First-principles data

formula  space group  system  experiment  functional  remark  result
Ni3H2Se  I4/mmm  -  -  anisotropic Eliashberg theory in r2SCAN  -  superconducting temperature by anisotropic Eliashberg theory in r2SCAN 0.6 K
beta-GeS₂  P2₁/c  substitutional silver impurity at the germanium site  -  r2SCAN+rVV10, against HSE06's band edges  -  defect's donor level, below the conduction-band bottom 1.71 eV; defect's acceptor level, above the valence-band top 1.76 eV; defect's deepest level, from the nearer band edge 1.71 eV
tetragonal AsPdPt₅  P4/mmm  -  -  r2SCAN  -  electrons per atom (filled shells, Pd 4d) 9.2; band centre from the Fermi level (filled shells, Pd 4d) -2.81 eV; electrons per atom (filled shells, Pt 5d) 9.0; band centre from the Fermi level (filled shells, Pt 5d) -3.24 eV; electrons per atom (filled shells, As 4s) 1.6; band centre from the Fermi level (filled shells, As 4s) -12.83 eV
monoclinic Ba₂Fe₂NP₂  C2/m  -  -  r2SCAN  -  elastic constant (C44) 30.6 GPa; elastic constant (C55) 39.3 GPa; elastic constant (C66) 44.3 GPa; elastic constant (C15) -3.5 GPa; elastic constant (C25) 9.9 GPa; elastic constant (C35) -6.9 GPa
orthorhombic LaTe₃  Cmcm  -  -  r2SCAN+rVV10  -  bulk modulus 42 GPa
rhombohedral La₂PdPt  R3̄m  -  -  r2SCAN  -  nearest neighbours (La–Pt) 2.99 Å; nearest neighbours (La–Pd) 3.03 Å
tetragonal Ir₅Ti₄W  P4/mmm  -  -  r2SCAN  metallic, and in good metals electrons carry most of the heat  bulk over shear modulus 2.59; longitudinal sound speed 5.19 km/s; transverse sound speed 2.62 km/s; mean sound speed 2.94 km/s; Debye temperature 356 K; minimum lattice thermal conductivity 0.96 W/(m K)
tetragonal AgCaF₆Sc  P4₂nm  -  -  r2SCAN  -  rms displacement along one axis at 0 K (Ag) 0.051 Å; rms displacement along one axis at 0 K (Ca) 0.051 Å; rms displacement along one axis at 0 K (Sc) 0.046 Å; rms displacement along one axis at 0 K (F) 0.073 Å
largely disordered Mo₃Ca gate on HfSiO₄, with 4.5 O/nm² at the interface  -  -  -  r2SCAN  a learned potential made the glass  work function of the parted electrode 2.735 eV
monoclinic H₃O₄P  P2₁/c  -  -  PBE0  -  calculated band gap 8.6 eV
tetragonal HfO₄Si  I4₁/amd  oxygen self-interstitial  -  r2SCAN with HSE06 band edges  further charges may be stable  transition level above valence band (+1/0) 0.94 eV; transition level below conduction band (+1/0) 6.30 eV; transition level above valence band (0/-1) 3.14 eV; transition level below conduction band (0/-1) 4.11 eV; transition level above valence band (-1/-2) 3.14 eV; transition level below conduction band (-1/-2) 4.10 eV
monoclinic AsLa₄N₂Sb₂  C2/m  -  -  r2SCAN+rVV10  -  permittivity at 633 nm (ε1) 7.5; permittivity at 633 nm (ε2) 4.1
rhombohedral LaMoN₃  R3c  hole-type charge carriers  -  r2SCAN + spin-orbit coupling  The undoped crystal's own electrons and holes change the coefficient by 10 μV/K or more up to 10¹⁸ per cm³ at 900 K, and the second set's often at heavier doping and lower temperature too. Those values hang on the gap, and on giving electrons and holes the same relaxation time. r2SCAN usually makes a gap too narrow. HSE06 gives these bands a gap of 1.91 eV  Seebeck coefficient at 900 K (doping 1e+18 per cm³) 743 μV/K; Seebeck coefficient at 900 K (doping 1e+19 per cm³) 585 μV/K; Seebeck coefficient at 900 K (doping 1e+20 per cm³) 388 μV/K; Seebeck coefficient at 900 K (doping 1e+21 per cm³) 200 μV/K
monoclinic BaBi₂Pt₂  P2₁/m  -  -  r2SCAN+rVV10  -  energy of formation -0.7 eV per atom
monoclinic F₆Sn₂V  C2/c  -  -  r2SCAN + spin-orbit coupling  -  orbital moments (spins along b, V) -0.028 μB
AlSb/InAs heterostructure, strained to InAs (001)  -  -  the interface of AlSb with InAs: conduction band offset 1.35 eV (AlSb's edge is the higher, InAs Gamma minimum to AlSb X minima), valence band offset 0.13 eV (in size)  HSE06 + spin-orbit coupling  -  electron barrier from the first layer into the second -1.350 eV; hole barrier from the first layer into the second 0.231 eV; calculated first layer's gap 1.419 eV; calculated second layer's gap 0.300 eV